Formula, Space group, System, Functional, Electron binding energy with the valence band edge E_v taken as zero [eV]
Y6WO12, R-3, Y 3d5/2 core level, HSE06, 152.94